Q: What does r2SCAN with HSE06 band edges give for a nitrogen-on-oxygen substitution in barium calcium carbonate [P321, #150] (at (x, y, z) = (0.19, 0.51, 0.64), Wyckoff 6g) (remark: further charges may be stable)?
A: The zero phonon line (electron capture at charge 0) is 3.43 eV, the relaxation energy (electron capture at charge 0) is 1.41 eV, the mean phonon energy (electron capture at charge 0) is 84 meV, the lower bound on the Huang Rhys factor (electron capture at charge 0) is 16.9, the classical barrier to nonradiative capture (electron capture at charge 0) is 0.72 eV and the emission peak if radiative (electron capture at charge 0) is 2.01 eV.

Task: estimate the a dielectric-dependent hybrid + spin-orbit coupling result for K0.5Ag0.5NbO3/Ca0.5Pb0.5ZrO3, (001) orientation, at the in-plane lattice constant of K0.5Ag0.5NbO3.
Answer: hole barrier from the first layer into the second -0.732 eV, calculated first layer's gap 2.731 eV and calculated second layer's gap 4.289 eV

Q: What does r2SCAN give for lutetium cobalt nickel silicide (Lu2Co3NiSi4) [C222, #21] (remark: doubtful: it includes the strain energy of another functional's geometry)?
A: The energy of formation is -0.78 eV per atom.

Q: What does EV93 give for VRuCuZn [F-43m]?
A: The net moment is 0.22 μB per atom.